Cr3S4-type FeTi2S4 (C2/m) by r2SCAN + SOC -> Ti orbital magnetic moment (spin quantization axis along b) -0.012 Bohr magnetons
FeIn2 (P4/mmm) by r2SCAN meta-GGA -> net magnetic moment μ 0.00 μB/atom
HgTeS (S content 88.6%) (F-43m), chemically disordered alloy by r2SCAN+rVV10 -> ΔH_f -0.19 eV atom⁻¹
Cs3HoEr2Te6 (C2/m) by r2SCAN+rVV10 shifted to the HSE06 gap -> refractive index at 589 nm normal to the ab plane 2.61, real part of the refractive index for E ∥ a at 589 nm 2.80, b-axis refractive index at 589 nm 2.80